Hf4ZnC2P (space group P-6m2) was studied in DFT-r2SCAN, where its Re(ε) at 633 nm equals 4.8 and its imaginary part of the relative permittivity at 633 nm equals 6.6.
Within DFT-r2SCAN, IrLa2Ca (space group R-3m) is found to have a Re(ε) at 633 nm of -4.8 and an imaginary part of the relative permittivity at 633 nm of 6.8.